hexagonal strontium mercury oxide (SrHgO2) (space group P63/mmc) (with the lattice vectors of CaHgO2) was studied in r²SCAN, where its lowest q = 0 optical phonon frequency ν_opt (minus sign if imaginary) equals -50.45 cm-1, its ε∞ (isotropic average) equals 3.913 and its isotropically averaged refractive index n(λ → ∞) equals 1.978.